Compound; Space group; Method; Volume of the unit cell (Z = 2) [Å³]
triclinic CuWO4; P-1, triclinic; GGA-PBE; 143.9